Simulation summary

## YScNpO6 (P-31c)
r2SCAN meta-GGA results
absolute local spin moment on Np including SOC: 0.93 μ_B
total spin moment M_spin with spin–orbit coupling (SOC): 0.94 μB per formula unit